Computed values

compound	space group	method	ion-clamped dielectric constant (r²SCAN)	expt.
SrTa2Sb2O9	Fmm2, #42	r²SCAN	4.83	-
InSiTe3	P-31m, #162	r²SCAN	11.00	-
Dy2O3	P-3m1	r²SCAN	4.16	Dy2O3 (phase not stated): electronic permittivity = 3.42 (optical-region permittivity, evaporated thin film, amorphous or polycrystalline)
BP4S3Br3	P21/m, #11	r²SCAN	4.13	-
magnesium molybdenum nitride Mg3MoN4	Pmn21, #31	r²SCAN	4.88	-